First-principles data

Compound  Space group  Functional  Remark  Net magnetic moment [μB per formula unit]
Ba2PtGa  Amm2  r2SCAN+rVV10  -  0.00
orthorhombic CdAlBiTe  Pmn21, no. 31  r2SCAN+rVV10  -  0.00
monoclinic HfZrF8  C2, no. 5  rev-vdW-DF2  -  0.00
tetragonal FeNiB2  I-4m2, no. 119  GGA-PBEsol  another spin order may be lower  1.01
tetragonal Na2MgGeTe4  I-4, no. 82  r²SCAN  -  0.00
L12 YIn3  -  GGA-PBE  -  0.00
monoclinic Cu2HgSiTe2Se2  C2, no. 5  r2SCAN+rVV10  -  0.00
tetragonal MnRh2Ga4  P4/mmm, no. 123  r²SCAN  -  0.00
rhombohedral Ti5CN3  R3, no. 146  GGA-PBEsol  -  0.00
hexagonal CeTeH  P63/mmc, no. 194  r²SCAN  another spin order may be lower  1.00
NaCrSi2O6 pyroxene  -  BEEF-vdW  in its own antiferromagnetic order  0.00
orthorhombic Ti7In2Ga2B8  Pmn21, no. 31  r²SCAN  -  0.00
Fe6Co2PdNi  P4mm  PBEsol+SOC  another spin order may be lower  20.52
PbFe12O19  P63/mmc  B3LYP  -  20.00
SmAg3Te3  R-3  r2SCAN+rVV10  4f moments left out  0.00
cubic Ti2MnCo  Fm-3m, no. 225  r²SCAN  -  0.00
LiCrHfS4  Imma  r²SCAN  -  0.00
tetragonal Ag5Ni4  I4/mmm, no. 139  r²SCAN  another spin order may be lower  2.37
triclinic Lu2Y2Hf3O12  P-1, no. 2  GGA-PBE  -  0.00
Sr3Ge2As4  C2/c  r2SCAN+rVV10  -  0.00
cubic Pu5AgHg2  Pn-3m, no. 224  r²SCAN  the magnetic order is undecided  0.00
ZnFeSn2O6  P1  r2SCAN+U  -  0.00
monoclinic Ag2Ga2Se3S  C2, no. 5  r²SCAN  -  0.00
cubic Co2FeSi  Fm-3m, no. 225  r²SCAN  -  5.98
tetragonal Ti2VO6  P42/mnm, no. 136  r2SCAN+U  -  0.00
trigonal Mg2Mn2Nb2O9  P-3c1, no. 165  HSE  -  0.00
Mn2Mo3O8  P63mc  r²SCAN  -  0.00
GaAlN2  P3m1  HSE  -  0.00
cubic Sc4Ir2Pt  Fd-3m, no. 227  r²SCAN  -  0.00
tetragonal Mn2Fe2CoNi3  P4mm, no. 99  GGA-PBEsol  doubtful; another spin order may be lower  8.09
monoclinic Au2Ga2Te3Se  C2, no. 5  r2SCAN+rVV10  -  0.00
cubic RaBeO2  Fd-3m, no. 227  r²SCAN  -  0.00